DFT-r2SCAN predicts that BaAuGa$_{2}$ (Cmcm, orthorhombic) has a hyperbolic bandwidth of 0.00 eV and a mean imaginary dielectric constant ε₂ due to interband transitions at wavelengths of 800 to 2500 nm of 26. DFT-r2SCAN predicts that NiPd$_{6}$Cu (P4/mmm, tetragonal) has a hyperbolic bandwidth of 0.00 eV and a mean imaginary dielectric constant ε₂ due to interband transitions at wavelengths of 800 to 2500 nm of 49. DFT-r2SCAN predicts that Y2CoPdAl4 (Amm2) has a hyperbolic bandwidth of 0.00 eV and a mean imaginary dielectric constant ε₂ due to interband transitions at wavelengths of 800 to 2500 nm of 28. DFT-r2SCAN gives YSc$_{2}$Au (Immm, orthorhombic) a hyperbolic bandwidth of 0.00 eV and a mean imaginary dielectric constant ε₂ due to interband transitions at wavelengths of 800 to 2500 nm of 34. DFT-r2SCAN gives ScRhIn (Cmcm, orthorhombic) a hyperbolic bandwidth of 0.00 eV and a mean imaginary dielectric constant ε₂ due to interband transitions at wavelengths of 800 to 2500 nm of 31. DFT-r2SCAN predicts that Au$_{5}$Ge$_{2}$Sb$_{2}$ (C2/m, monoclinic) has a hyperbolic bandwidth of 0.00 eV and a mean imaginary dielectric constant ε₂ due to interband transitions at wavelengths of 800 to 2500 nm of 44. DFT-r2SCAN predicts that Sr$_{2}$Rh$_{3}$AgSb$_{4}$ (P$\bar{4}$m2, tetragonal) has a hyperbolic bandwidth of 0.00 eV and a mean imaginary dielectric constant ε₂ due to interband transitions at wavelengths of 800 to 2500 nm of 29. DFT-r2SCAN predicts that Ba3Pd4Ge4 (Immm) has a hyperbolic bandwidth of 0.00 eV and a mean imaginary dielectric constant ε₂ due to interband transitions at wavelengths of 800 to 2500 nm of 28. DFT-r2SCAN gives ScMgHfAg (P4mm, tetragonal) a hyperbolic bandwidth of 0.00 eV and a mean imaginary dielectric constant ε₂ due to interband transitions at wavelengths of 800 to 2500 nm of 37. DFT-r2SCAN predicts that Fe$_{2}$NiPt$_{3}$ (P4/mmm, tetragonal) has a hyperbolic bandwidth of 0.00 eV and a mean imaginary dielectric constant ε₂ due to interband transitions at wavelengths of 800 to 2500 nm of 29. DFT-r2SCAN gives Pd2Ag (C2/m) a hyperbolic bandwidth of 0.00 eV and a mean imaginary dielectric constant ε₂ due to interband transitions at wavelengths of 800 to 2500 nm of 37. DFT-r2SCAN gives Ni4GeP (Pnma) a hyperbolic bandwidth of 0.00 eV and a mean imaginary dielectric constant ε₂ due to interband transitions at wavelengths of 800 to 2500 nm of 29. DFT-r2SCAN gives Mo$_{2}$Pd$_{3}$ (I4/mmm, tetragonal) a hyperbolic bandwidth of 0.00 eV and a mean imaginary dielectric constant ε₂ due to interband transitions at wavelengths of 800 to 2500 nm of 69. DFT-r2SCAN gives LaAuAs (P3m1, trigonal) a hyperbolic bandwidth of 0.00 eV and a mean imaginary dielectric constant ε₂ due to interband transitions at wavelengths of 800 to 2500 nm of 8.6. DFT-r2SCAN gives LaNi$_{2}$Zn (Pmmn, orthorhombic) a hyperbolic bandwidth of 0.00 eV and a mean imaginary dielectric constant ε₂ due to interband transitions at wavelengths of 800 to 2500 nm of 41. DFT-r2SCAN gives ScZrPd (Cmcm, orthorhombic) a hyperbolic bandwidth of 0.00 eV and a mean imaginary dielectric constant ε₂ due to interband transitions at wavelengths of 800 to 2500 nm of 51.